First-principles data

Within r2SCAN meta-GGA, GaCoHf (P-62m, hexagonal) is found to have a plasma frequency of 2.60 eV, a rms Fermi velocity of 2.60 ×10⁵ m/s, a resistivity times mean free path of 21.2 ×10⁻¹⁶ Ω m², a lowest plasma frequency of 2.20 eV, a highest plasma frequency of 3.26 eV and a resistivity times mean free path along best axis of 15.8 ×10⁻¹⁶ Ω m². Within r2SCAN meta-GGA, IrFeHfSc (F-43m, cubic) is found to have a mean Bader basin volume (Sc) of 9.8 Å³, a mean Bader basin volume (Hf) of 13.4 Å³, a mean Bader basin volume (Fe) of 16.3 Å³ and a mean Bader basin volume (Ir) of 25.6 Å³. Within HSE06 hybrid DFT, F on S's site in Mg6Se5S (C2/m) is found to have a transition level above valence band (+1/0) of 2.76 eV and a transition level below conduction band (+1/0) of 0.01 eV. SrLa2O2F4 (I4/mmm) was studied in DFT (PBEsol), where its formation energy equals -3.78 eV per atom. Within r2SCAN+rVV10, the TlCs3I4(111) surface (Im-3m, cubic) is found to have a surface energy of 0.24 J/m². Ca2TiVN4 (P4mm) was studied in r2SCAN meta-GGA, where its volume equals 13.1 Å³ per atom. Within r2SCAN+rVV10, TmMgInBr6 (P-31c) is found to have an electron effective mass of 0.99 electron masses. Within r2SCAN+rVV10 with HSE06 band edges, a barium dopant on a potassium site (Ba_K) in KRbS (Pnma, orthorhombic) is found to have a transition level above valence band (+1/0) of 3.33 eV and a transition level below conduction band (+1/0) of 0.08 eV. Within r2SCAN meta-GGA, YSrLiS3 (C2/m, monoclinic) is found to have a theoretical band gap of 2.07 eV. Within r2SCAN meta-GGA, Bi2Pd3S2 (C2/m, monoclinic) is found to have an elastic constant (C11) of 91.6 GPa, an elastic constant (C12) of 49.2 GPa, an elastic constant (C13) of 49.8 GPa, an elastic constant (C22) of 79.6 GPa, an elastic constant (C23) of 45.5 GPa and an elastic constant (C33) of 83.7 GPa. Within r2SCAN with HSE06 band edges, an aluminum vacancy (V_Al) in kyanite-type Al2GeO5 (Wyckoff position 2i (0.04, 0.32, 0.3), at the chemical potential limit that most favours the defect) (remark: further charges may be stable) is found to have a formation energy with Fermi level at valence band top (charge +2) of 4.90 eV, a formation energy with Fermi level at valence band top (charge -2) of 9.74 eV and a formation energy with Fermi level at valence band top (charge -3) of 13.12 eV. NdCe2Tl3S6 (C2/m, monoclinic) was studied in r2SCAN+rVV10, where its distance to the next valence band of its spin equals 0.00 eV and its distance to the valence top of the other spin equals 1.03 eV. Cu4ZrY3 (P4/mmm, tetragonal) was studied in r2SCAN meta-GGA, where its mean spins with what they induce (Zr) equals 0.34 μB. Ti2VB6 (P6/mmm) was studied in r2SCAN meta-GGA, where its reflectance (450 nm) equals 51 %, its reflectance (550 nm) equals 56 %, its reflectance (633 nm) equals 59 % and its reflectance (650 nm) equals 58 %. Nb2Ca4O9 (P2_1/c, monoclinic) was studied in r2SCAN meta-GGA (remark: without LO-TO splitting), where its highest zone-center phonon equals 796 cm⁻¹. Cu3Sr2O5 (Cmmm, orthorhombic) was studied in r2SCAN+rVV10, where its volume equals 13.0 Å³ per atom. PrTeCl (P4/nmm, tetragonal) was studied in r2SCAN with spin–orbit coupling (remark: The undoped crystal's own electrons and holes change the coefficient by 10 μV/K or more up to 10¹⁸ per cm³ at 600 K and up to 10¹⁹ at 900 K, and the second set's often at heavier doping and lower temperature too. Those values hang on the gap, and on giving electrons and holes the same relaxation time. r2SCAN usually makes a gap too narrow. In the DFT code and without spin-orbit coupling, HSE06 gives these bands a gap of 1.01 eV), where its undoped carriers of each sign (300 K) equals 1.3e+15 per cm³, its undoped carriers of each sign (600 K) equals 3.2e+17 per cm³ and its undoped carriers of each sign (900 K) equals 2.8e+18 per cm³. Within r2SCAN+U+rVV10, WCs2OCl5 (I4mm, tetragonal) is found to have a Neel temperature of 4.5 K, a mean field temperature of 11 K, a Curie Weiss temperature of -11 K, a magnon bandwidth of 5.5 meV and a fastest magnon speed of 4.2 km/s. Within r2SCAN meta-GGA, the (116) surface of ZrFe2Si2 (I4/mmm) (no spin) is found to have a surface energy of 2.25 J/m². Within r2SCAN meta-GGA, the strontium zinc tungstate(10-2) surface (P2_1/c, monoclinic) is found to have a surface energy of 1.11 J/m². Within r2SCAN meta-GGA, Mn2AlSi (I4/mmm) is found to have a reflectance (450 nm) of 49 %, a reflectance (550 nm) of 50 %, a reflectance (633 nm) of 52 % and a reflectance (650 nm) of 53 %. strontium silicofluoride (R-3, rhombohedral) was studied in r2SCAN meta-GGA (remark: has imaginary modes), where its most imaginary phonon frequency equals -30 cm-1, its highest phonon frequency equals 832 cm-1 and its highest longitudinal phonon frequency at gamma equals 832 cm-1. Within r2SCAN meta-GGA, the (111) surface of YCoSi2 (P21/m) is found to have a surface energy of 1.44 J/m². Within r2SCAN meta-GGA, Ti3Ga2Sn (Cmmm) is found to have an electrons per atom (filled shells, Ti 3d) of 3.0, a band centre from the Fermi level (filled shells, Ti 3d) of -1.54 eV, an electrons per atom (filled shells, Ga 4s) of 1.1, a band centre from the Fermi level (filled shells, Ga 4s) of -7.04 eV, an electrons per atom (filled shells, Ga 4p) of 2.4 and a band centre from the Fermi level (filled shells, Ga 4p) of -3.48 eV.